First-principles data

Mn4AuZnN2 in Amm2; r²SCAN; states at the Fermi level per eV per atom of its element (Mn 3d): 0.26; states at the Fermi level per eV per atom of its element (Au 5d): 0.083; states at the Fermi level per eV per atom of its element (Zn 3d): 0.007; states at the Fermi level per eV per atom of its element (N 2p): 0.085